{"formula": "lanthanum iridium arsenide LaIrAs2", "sg": "R-3m, rhombohedral", "xc": "PET-MAD-S 1.6 (machine-learned potential)", "bulk modulus [GPa]": 100}